PET-OMat-S+D3(BJ) (machine-learned potential) predicts that In3Al4AsBi6 (No. 160) has a volume of the unit cell (hexagonal axes) of 1405 Å³ and a number of atoms in the cell of 42.